Within r²SCAN, MnP-type MoAs (Pnma) is found to have a wavenumber shift per unit pressure of the highest-lying mode of 2.4 cm-1/GPa, a Grüneisen constant of the highest-frequency vibration of 1.46, a lowest Grüneisen parameter among modes from 50 cm-1 upward of 0.95 and a bulk modulus (K) of 175 GPa.

Within vdW-DF, orthorhombic Hf4C3O (No. 65) is found to have a N(E) within ~0.2 eV of EF of 0.229 states/eV per atom.

triclinic BaH2SiP4O14 (No. 2) was studied in r²SCAN, where its electron effective mass me* at 25° to [1−1−1] equals 0.49 mₑ, its electron effective mass at 6° from the a axis equals 0.57 mₑ and its electron effective mass me* at 8° to [01−1] equals 0.64 mₑ.

Within GGA-PBEsol, CoPt8 (I4/mmm) is found to have a formation enthalpy of 0.0 eV per atom.

H at an interstitial site (H_i) in orthorhombic BiCuPdSe3 (No. 19) (growth conditions most conducive to defect formation) was studied in r2SCAN with HSE06 band edges (remark: further charges may be stable), where its defect formation energy of the +1 charge state for EF at the valence band edge equals 0.74 eV and its defect formation energy of the -1 charge state for EF at the valence band edge equals 2.60 eV.

H at an interstitial site (H_i) in monoclinic CuMgInTe3 (No. 8) was studied in r2SCAN+rVV10 with HSE06 band edges, where its E_ZPL (hole capture, initial charge 0) equals 0.84 eV and its reorganisation energy λ for hole capture by a centre of charge 0 equals 0.89 eV.

tetragonal BaPd2In2 (No. 129) was studied in r²SCAN, where its abs. cross section per particle volume (small sphere in water, 400–700 nm) equals 34 μm²/μm³ and its abs. cross section per particle volume (small sphere in water, 700–1350 nm) equals 4.6 μm²/μm³.

cubic Ag3TiS4 (No. 215) was studied in r2SCAN+rVV10, where its interband contribution to ε2 at 0.5 eV equals 2.9, its interband contribution to ε2 at 0.75 eV equals 0.28, its interband contribution to ε2 at 1 eV equals 0.00, its interband contribution to ε2 at 1.25 eV equals 0.04, its interband contribution to ε2 at 1.5 eV equals 1.6 and its interband contribution to ε2 at 2 eV equals 0.84.

Within TM, tetragonal In2Ga5As7 (No. 119) (remark: doubtful: it includes the strain energy of another functional's geometry) is found to have a formation enthalpy of -0.2 eV per atom.

trigonal EuPdSbO6 (No. 163) was studied in r²SCAN, where its effective mass of electrons in the (001) plane equals 21 mₑ and its c-axis electron effective mass equals 16 mₑ.

Within r2SCAN+rVV10, Li2ReCl6 (R-3) is found to have an elastic constant C11 of 52.8 GPa, an elastic constant C12 of 13.3 GPa, an elastic constant C13 of 6.4 GPa, an elastic constant C33 of 25.1 GPa, an elastic constant C44 of 6.1 GPa and an elastic constant C14 of 0.0 GPa.

Within GGA-PBEsol, tetragonal barium thioaluminate (BaAl2S4) (No. 97) is found to have a static k value of 9.

VRu6Ga5 (Immm) was studied in r²SCAN, where its net magnetic moment μ equals 0.0 μB per atom.

Within HSE06+D3, a two-dimensional structure of tetragonal CaFAt (No. 129) (number of layers: 2) is found to have an energy of cleavage of 0.2 J m⁻².

tetragonal LaRhSi3(101) surface (No. 107) (a half layer of La termination above Si) was studied in r²SCAN, where its surface energy averaged over both terminations equals 1.39 J m⁻² and its directionally averaged mean tensile surface stress f equals 1.9 N/m.

Within r²SCAN, scheelite-type potassium perruthenate is found to have a net magnetic moment μ of 0.0 μB per atom.

H at an interstitial site (H_i) in monoclinic Y2O2(O2) (No. 12) was studied in HSE, where its transition level ε(+1/-1) measured from the VBM equals 2.26 eV and its transition level ε(+1/-1) measured down from the CBM equals 3.49 eV.

Within r²SCAN, InGaO3 (R3c) (+0.75% biaxial strain in the (0001) plane) is found to have an energy relative to the unstrained structure of 1.608 meV atom⁻¹ and a ⟨σ∥⟩ (tension positive) of 3.105 GPa.

the AlGaAs (Al content 18.75%)/Al0.6875Ga0.3125As0.875P0.125 heterojunction on GaAs(001) was studied in HSE06 + SOC, where its conduction band discontinuity ΔEc (positive if higher in Al0.6875Ga0.3125As0.875P0.125) equals 0.0747 eV, its valence band discontinuity ΔEv (positive if higher in Al0.1875Ga0.8125As) equals 0.340 eV, its calculated bandgap of Al0.1875Ga0.8125As equals 1.53 eV and its calculated bandgap of Al0.6875Ga0.3125As0.875P0.125 equals 1.95 eV.

Within r2SCAN+U, triclinic FeZrF6 (No. 2) is found to have a largest sphere-integrated spin magnetisation of 3.48 Bohr magnetons.

Within r2SCAN+U+rVV10, Cs2TlCu2Cl6 (C2/m) is found to have a bare conduction-electron plasma energy Ep of 1.49 eV, a minimum unscreened ħω_p over polarizations of 0.67 eV, a lowest-energy plasmon of 1.17 eV, an onset of interband transitions of 0.65 eV, a width of the transparency window above the plasmon of 0.26 eV and a percentage of solar radiation absorbed by an opaque slab of 86 %.

orthorhombic Y3InGe2 (No. 62) was studied in r²SCAN, where its calculated VBM–CBM gap equals 0.0 eV.

hexagonal EuAgBi (No. 194) was studied in r2SCAN+rVV10, where its n(Eu 5d) per atom summed over filled states equals 1.5, its n(Eu 4f) per atom summed over filled states equals 6.9, its centroid of the occupied Eu 4f PDOS (EF = 0) equals -0.34 eV, its n(Ag 4d) per atom summed over filled states equals 9.8, its centroid of the occupied Ag 4d PDOS (EF = 0) equals -5.34 eV and its n(Bi 6s) per atom summed over filled states equals 1.6.

Within r²SCAN, tetragonal La2AuGa10 (No. 139) is found to have an abs. cross section per particle volume (small sphere in water, 400–700 nm) of 10 μm²/μm³ and an abs. cross section per particle volume (small sphere in water, 700–1350 nm) of 3.6 μm²/μm³.

tetragonal LaFeGeH (No. 129) was studied in HSE, where its calculated Eg (direct) equals 0.34 eV.

the PdCu3(100) (Pm-3m)/PbS(100) (Fm-3m) contact was studied in r2SCAN+rVV10 with HSE06 band edges (remark: this method failed a lab check: a barrier's change between two metals on one substrate), where its ΦBp equals 0.476 eV.

Within r2SCAN+U, hexagonal cobalt(II) oxide (CoO) (No. 194) is found to have an elastic shear modulus of 58 GPa and an elastic modulus of 157 GPa. In experiments on CoO (Fm-3m), the Young's modulus is 170 GPa (before the drop near the Néel temperature). In experiments on CoO (cubic, Fm-3m), the shear modulus is 70 GPa (polycrystal, 293 K).

Within r²SCAN, orthorhombic Gd3IrGa2AlGe2 (No. 38) is found to have a magnitude of the Gd spin magnetic moment with spin-orbit coupling of 7.05 Bohr magnetons.

A W substitutional on Sb (W_Sb) (site 1 of 2) in triclinic Y6Bi2Sb3Te (No. 2) (sublattice concentration 1/9) was studied in r²SCAN, where its N(E) within ~0.4 eV of EF equals 0.258 states/eV per atom.

Within HSE06 + SOC, p-type transport in cubic hafnium pyrovanadate (No. 205) (remark: The holes are so heavy that they may hop rather than move in bands, which the calculation assumes) is found to have a Seebeck coefficient at 300 K and a carrier concentration of 1e+18 cm⁻³ of 776 uV/K, a Seebeck coefficient at 300 K and a carrier concentration of 1e+19 cm⁻³ of 577 uV/K, a Seebeck coefficient at 300 K and a carrier concentration of 1e+20 cm⁻³ of 379 uV/K and a Seebeck coefficient at 300 K and a carrier concentration of 1e+21 cm⁻³ of 179 uV/K.

Within r2SCAN+rVV10 and r2SCAN, ferrielectric CIPS is found to have a Frohlich constant for electrons of 0.782, a polaronic binding energy of a conduction electron of 19 meV, a polaronic electron mass of 0.38 mₑ and an effective longitudinal optical phonon frequency of 25 meV.

Within r2SCAN+rVV10, Ba5SiBi2 (Pnma) is found to have an energy above the convex hull of 0.0 meV atom⁻¹, a cohesive energy per atom of 3.58 eV per atom, a density of 5.63 g/cc and a formation enthalpy with spin-orbit coupling of -0.941 eV per atom.